Calculated properties

With r2SCAN+rVV10 with HSE06 band edges, we obtain for Pm-3m VIr3(100) on Pm-3m RbAu(100) (remark: this method failed a lab check: a barrier's change between two metals on one substrate) a Schottky barrier to the conduction band of -0.22 eV and a Schottky barrier to the valence band of 0.40 eV.

Calculations on a cubic ScAs(100)/cubic MnO(100) Schottky contact with r2SCAN+rVV10 with HSE06 band edges (remark: this method failed a lab check: a barrier's change between two metals on one substrate) yield a Schottky barrier to the conduction band of 1.52 eV and a Schottky barrier to the valence band of 1.49 eV.

With r2SCAN+rVV10 with HSE06 band edges, we obtain for NiAl(110) on ZrO2(101) (tetragonal zirconia structure) a Schottky barrier to the conduction band of 1.55 eV.

Calculations on the BeO(11−20)–Os(0001) interface with r2SCAN+rVV10 with HSE06 band edges yield a Schottky barrier to the conduction band of 5.34 eV.